Calculated properties

| formula | symmetry | functional | remark | result |
|---|---|---|---|---|
| hcp ruthenium | - | GGA-PBEsol | - | cell volume (2 atoms) 26.59 Å³ |
| SbH | Aem2 | BEEF-vdW | doubtful: it relaxed to a cell whose proportions differ from the given one's by over 8% | unit cell volume (8 atoms) 205.5 Å³ |
| Li3Mn4CuP4 | P-42m | r²SCAN | - | volume of the unit cell (Z = 1) 188.3 Å³; volume per atom 15.69 Å³ |
| Sr4Ca2SnGeTe8 | C2/m | GGA-PBEsol | - | cell volume 1061 Å³; number of atoms in the cell 32; volume per atom 33.15 Å³ |
| MgZn2 | Cmcm | GGA-PBEsol | - | unit-cell volume 195.7 Å³; number of atoms in the cell 12 |
| Ga4ZrO8 | R-3m | r²SCAN | - | conventional cell volume (hexagonal axes, Z = 3) 432.9 Å³ |
| MnAg3 | Pm-3m | GGA-PBEsol | not the ground state | volume of the conventional unit cell (Z = 1) 65.26 Å³ |
| KMnO2 | Pmmn | r²SCAN+U | - | volume of the conventional unit cell (8 atoms) 105.8 Å³; volume per atom 13.22 Å³ |